Simulation summary

According to SevenNet-l3i5 (machine-learned potential), YCuSn (P6_3mc, #186) has a conventional cell volume (6 atoms) of 130.6 Å³.
At the r2SCAN+rVV10 level, ZnSO4·H2O (C2/c) shows a conventional cell volume of 346.7 Å³ and a number of formula units Z of 4.
At the GGA-PBEsol level, Pb2H2O2ClBr (P3m1, #156) shows a conventional cell volume of 151.5 Å³ and a number of atoms in the cell of 8.
At the r²SCAN level, CaO2 (I4/mmm) shows a conventional cell volume of 72.37 Å³ and a number of atoms in the cell of 6.
At the r²SCAN level, 6H-BaRuO3 (P63/mmc) shows a conventional cell volume (30 atoms) of 403.5 Å³.
At the GGA-PBEsol level, CaMnF6 (P312, #149) shows a conventional cell volume of 108.3 Å³ and a number of formula units Z of 1.
At the PET-OMat-S+D3(BJ) (machine-learned potential) level, BaMg2SeS2 (Immm, #71) shows a conventional cell volume (12 atoms) of 283.9 Å³.
At the r2SCAN+rVV10 level, Sr5Mo2P7 (P-1) shows a conventional cell volume (Z = 2) of 745.6 Å³ and a volume per atom of 26.63 Å³.
According to LDA, Li3VS4 (P-43m) has a conventional cell volume of 189.9 Å³ and a number of atoms in the cell of 8.
According to PBEsol+SOC, Pb2GeTe2F2 (P-4m2) has a conventional cell volume of 174.7 Å³ and a number of atoms in the cell of 7.
At the SevenNet-l3i5+D3(BJ) (machine-learned potential) level, CsNaHI (P4mm, #99) shows a conventional cell volume of 142.2 Å³ and a number of atoms in the cell of 4.
According to r2SCAN+U, Y2CuTiO6 (P2_1/m, #11) has a conventional cell volume (Z = 2) of 252.0 Å³ and a volume per atom of 12.60 Å³.
According to SevenNet-0 (machine-learned potential), CoNiAs2 (Pnnm, #58) has a conventional cell volume of 111.9 Å³ and a number of atoms in the cell of 8.
According to HSE, Sr2MgHg3 (Cm, #8) has a conventional cell volume (12 atoms) of 350.4 Å³ and a volume per atom of 29.20 Å³.
According to GGA-PBE, Cs2AuGaCl6 (Fm-3m, #225) has a conventional cell volume of 1128 Å³ and a number of atoms in the cell of 40.
According to PET-OMat-S (machine-learned potential), PbSi4Ge4C (P1) has a conventional cell volume (10 atoms) of 208.2 Å³ and a volume per atom of 20.82 Å³.
According to MS2, tantalum pentoxide (C2/m, #12) has a conventional cell volume (14 atoms) of 248.0 Å³.
At the MACE-MPA-0+D3(BJ) (machine-learned potential) level, ScAlN2 (P4/mmm, #123) shows a conventional cell volume of 39.95 Å³, a number of atoms in the cell of 4 and a volume per atom of 9.988 Å³.
According to HSE06+D3, Hg2ZnTe3 (Cc) has a conventional cell volume (24 atoms) of 751.0 Å³.
At the r²SCAN level, palladium metaarsenate (P-31m, #162) shows a conventional cell volume (Z = 1) of 95.13 Å³.
According to PET-MAD-S 1.6 (machine-learned potential), SrZn2P2 (P-3m1, #164) has a conventional cell volume (Z = 1) of 102.4 Å³.
According to r2SCAN0, yttrium metaphosphate (C222_1, #20) has a conventional cell volume (52 atoms) of 650.0 Å³ and a volume per atom of 12.50 Å³.
According to HSE12+SOC, SrMgAuSi2 (F222) has a conventional cell volume of 406.2 Å³, a number of atoms in the cell of 20 and a volume per atom of 20.31 Å³.
At the SevenNet-l3i5 (machine-learned potential) level, Sn2Ge2HfSi3O16 (Pmm2, #25) shows a conventional cell volume (Z = 1) of 244.2 Å³ and a volume per atom of 10.17 Å³.